crystal	space group	case	method	remark	result
RbCaCdCl5	C2/c	-	r²SCAN+rVV10	-	quadrupole coupling size (Ca) 2.60 MHz; highest NQR line (Ca) 0.555 MHz; field gradient Vzz (Cd) -4.33 ×10²¹ V/m²; field gradient's asymmetry (Cd) 0.98
BaP10	No. 36	at 600 kelvin	r2SCAN	-	frequency below which heat is carried (50%) 87 cm-1; frequency below which heat is carried (90%) 207 cm-1
CeO12Sr3Ti4	No. 6	-	r²SCAN+U	-	electrons per atom (filled shells, Ce 5d) 1.1; band centre from the Fermi level (filled shells, Ce 5d) -5.87 eV; electrons per atom (filled shells, Ce 4f) 1.2; band centre from the Fermi level (filled shells, Ce 4f) -1.67 eV; electrons per atom (filled shells, Ti 3d) 2.0; band centre from the Fermi level (filled shells, Ti 3d) -5.92 eV
La2YIr	Pnma	-	r2SCAN	-	density 7.63 g/cm³
C13H13F3N2O2	P-1	-	r²SCAN+rVV10	-	distance to the next valence band 0.05 eV
tetragonal CuAl2(101) with a cubic MgAu(110) overlayer	-	-	r²SCAN+rVV10	-	work of separation 2.10 J/m²; shortest distance across 2.46 Å; contact potential -0.555 eV
F8Li2PuYb	No. 82	-	HSE06	-	calculated band gap 1.36 eV
a-Ge10S10Sb25Se55	-	-	r²SCAN+rVV10	a learned potential made the glass	density 4.67 g/cm³